DFT results

According to phonons alone in r2SCAN, at 300 K, MgSc7N8 (Fm-3m) (spin-orbit: if heavy) has a ρ_ph(300 K) of 19.71 uOhm cm and an electron λ_mfp (300 K, r2SCAN, any SOC correction applied) of 16.6 nm.